Simulation summary

PBE predicts that Ni<sub>9</sub>Pt<sub>2</sub>Mn in #123 has a conventional cell volume (Z = 1) of 143.5 Å³. PBEsol predicts that PbSn in #123 has a conventional cell volume of 60.31 Å³ and a number of atoms in the cell of 2. PET-OMAD-S (machine-learned potential) predicts that Ag2GaAlO4 in Pmma has a conventional cell volume (16 atoms) of 183.2 Å³. PBE predicts that SrZn<sub>2</sub>Sb<sub>2</sub> in #164 has a conventional cell volume of 139.8 Å³ and a number of atoms in the cell of 5. r²SCAN predicts that Ba<sub>2</sub>Au<sub>4</sub>In<sub>3</sub>Sn in #115 has a conventional cell volume of 264.1 Å³ and a number of formula units Z of 1. optB86b-vdW predicts that Ta<sub>2</sub>NbCN<sub>2</sub> in #156 has a conventional cell volume of 66.15 Å³ and a number of atoms in the cell of 6. r²SCAN gives Ti2Pd3AgIn2 in Pn-3m a conventional cell volume (Z = 2) of 267.8 Å³ and a volume per atom of 16.74 Å³. r²SCAN predicts that ZnSc<sub>2</sub>S<sub>4</sub> in #227 has a conventional cell volume of 1154 Å³ and a number of formula units Z of 8. PET-MAD-S 1.6 (machine-learned potential) gives BaGaSiF in #129 a conventional cell volume (Z = 2) of 175.0 Å³ and a volume per atom of 21.88 Å³. MS-B86bl predicts that K<sub>2</sub>MgGeSe<sub>3</sub>S in #8 has a conventional cell volume of 455.5 Å³ and a number of formula units Z of 2. r²SCAN predicts that GeV<sub>4</sub>Se<sub>8</sub> in #119 has a conventional cell volume of 560.3 Å³, a number of formula units Z of 2 and a volume per atom of 21.55 Å³. EAM (force field) predicts that L10 AuCu in #123 has a conventional cell volume (Z = 1) of 28.85 Å³.